Simulation summary

Within PBEsol, CaZrSeO$_6$ (P312) is found to have a cell volume V (Z = 1) of 115.6 Å³.

Within PET-MAD-S 1.6 (machine-learned potential), Zr$_3$Pd$_4$P$_4$ (I$\bar{4}$2m) is found to have a unit cell volume (Z = 2) of 382.0 Å³.

SrMg2Bi2O8 (R-3) was studied in PBEsol, where its unit cell volume (hexagonal axes, Z = 3) equals 537.8 Å³.

NiTeO4 (P21/c) was studied in r²SCANh, where its volume of the unit cell (Z = 2) equals 130.2 Å³ and its volume per atom equals 10.85 Å³.